Computed values

formula, space group, method, result
monoclinic Ag5TeO6, C2/m, r2SCAN, DOS at the Fermi level (SOC included) 0.21 per eV per atom
orthorhombic manganese antimonide (MnSb), Pmma, r2SCAN, DOS at the Fermi level (SOC included) 0.47 per eV per atom
U2RhC2, I4/mmm, r2SCAN, DOS at the Fermi level (SOC included) 1.13 per eV per atom
monoclinic PtAl3, P21/m, r2SCAN, DOS at the Fermi level (SOC included) 0.24 per eV per atom; cohesive energy E_c including the spin-orbit interaction 4.65 eV/atom
orthorhombic Sr2PtCuIn4, Amm2, r2SCAN, DOS at the Fermi level (SOC included) 0.40 per eV per atom
EuPdAu4, R3m, r2SCAN, DOS at the Fermi level (SOC included) 0.61 per eV per atom
CaPtAl5, P4/mmm, r2SCAN, DOS at the Fermi level (SOC included) 0.24 per eV per atom; cohesive energy E_c including the spin-orbit interaction 4.13 eV/atom
Ba2IrCuN, P4/mmm, r2SCAN+rVV10, DOS at the Fermi level (SOC included) 0.37 per eV per atom
trigonal Cr5Te6, P-31c, r2SCAN, DOS at the Fermi level (SOC included) 0.39 per eV per atom
orthorhombic V3PdPt4, Pmmm, r2SCAN, DOS at the Fermi level (SOC included) 0.71 per eV per atom
orthorhombic Pd2PtB, Imm2, r2SCAN, DOS at the Fermi level (SOC included) 0.35 per eV per atom
monoclinic Sr3Rh2Bi4, C2/m, r2SCAN+rVV10, DOS at the Fermi level (SOC included) 0.48 per eV per atom
orthorhombic CoNi5Ir2, Pbam, r2SCAN, DOS at the Fermi level (SOC included) 1.03 per eV per atom; cohesive energy E_c including the spin-orbit interaction 5.02 eV/atom
monoclinic Sr3IrAu, C2/m, r2SCAN, DOS at the Fermi level (SOC included) 0.66 per eV per atom
tetragonal Ta2NbRh, P4/mmm, r2SCAN, DOS at the Fermi level (SOC included) 0.83 per eV per atom; cohesive energy E_c including the spin-orbit interaction 6.95 eV/atom
Sc6GeTe3S2, C2/m, r2SCAN, DOS at the Fermi level (SOC included) 0.49 per eV per atom